First-principles data

## SiB4O8 (space group Pmn21, #31)
r²SCAN results
magnetic moment: 0.00 μB per formula unit

## Cd2Sb2Se3S2 (space group P63mc, #186)
r2SCAN+rVV10 results
magnetic moment: 0.00 μB per formula unit

## LiAl3B2O8 (space group P21/c, #14)
r²SCAN results
magnetic moment: 0.00 μB per formula unit

## Mn2Al (space group I4/mmm, #139)
r2SCAN+rVV10 results
magnetic moment: 0.00 μB per formula unit